AuAgO (gold silver oxide) (F-43m) by PBE → unit-cell volume (12 atoms) 196.6 Å³
Zr2V2CN (P2/m) by HSE06 → unit-cell volume (6 atoms) 79.97 Å³, volume per atom 13.33 Å³
Zn2InNbN4 (I-42m) by r2SCAN+rVV10 → unit-cell volume (Z = 2) 209.4 Å³
Y7SbP5 (Cmcm) by r2SCAN+rVV10 → unit-cell volume 1269 Å³, number of atoms in the cell 52
Li2TiF6 (lithium hexafluorotitanate) (Fm-3m) by SCAN → unit-cell volume (Z = 4) 435.4 Å³, volume per atom 12.09 Å³
PbGeO3 (lead metagermanate) (Pm-3m) by PBE → unit-cell volume (5 atoms) 59.05 Å³, volume per atom 11.81 Å³
Sc6As2SeS3 (C2/m) by r²SCAN → unit-cell volume 457.7 Å³, number of formula units Z 2
Fe-Co-Al compound Fe2Co3Al (P-3m1) by PBEsol → unit-cell volume 133.0 Å³, number of atoms in the cell 12
Rh-Cu-Zn compound RhCuZn3 (Cmcm) by r²SCAN → unit-cell volume (20 atoms) 263.8 Å³, volume per atom 13.19 Å³
Fe-Ir-Zn compound Fe2Ir3Zn (P4/mmm) by MACE-MPA-0 (machine-learned potential) → unit-cell volume (Z = 1) 82.15 Å³
BaEr2CuO5 (Pnma) by r²SCAN → unit-cell volume (Z = 4) 479.2 Å³, volume per atom 13.31 Å³
Zr2TiPt2NiGe3 (Imm2) by HSE06 → unit-cell volume (Z = 2) 321.7 Å³
InAl2AsBi2 (Cm) by SevenNet-0 (machine-learned potential) → unit-cell volume 377.5 Å³, number of atoms in the cell 12
InSb (indium monoantimonide) by r²SCAN → unit-cell volume 281.8 Å³, number of atoms in the cell 8
CIPS (copper indium phosphorus sulfide) (Cc) by r²SCAN → unit-cell volume (40 atoms) 882.4 Å³
BaP (barium phosphide) (C2/m) by PET-OMat-S (machine-learned potential) → unit-cell volume 253.2 Å³, number of formula units Z 4
Sr4MgTe5 (strontium magnesium telluride) (R-3m) by PBEsol → unit-cell volume (hexagonal axes, 30 atoms) 1015 Å³
chalcopyrite cadmium silicon diarsenide by SCAN+rVV10 → unit-cell volume (16 atoms) 378.1 Å³
BaPbSn2O6 (barium lead tin oxide) (P4/mmm) by SevenNet-l3i5 (machine-learned potential) → unit-cell volume 143.9 Å³, number of formula units Z 1
Ca4PBr5 (C2/m) by r²SCAN → unit-cell volume 614.6 Å³, number of atoms in the cell 20
SiSn (Pm-3m) by GFN1-xTB (tight binding) → unit-cell volume 34.40 Å³, number of formula units Z 1
YNbSe4 (yttrium niobium selenide) (P2/m) by PBE+D3(BJ) → unit-cell volume (6 atoms) 145.2 Å³
Sr2GaP2O8F2 (P2_1/c) by r2SCAN+D3(BJ)-ATM → unit-cell volume 761.4 Å³, number of formula units Z 4, volume per atom 12.69 Å³
Ba-La compound BaLa (P-6m2) by LDA → unit-cell volume (Z = 1) 80.48 Å³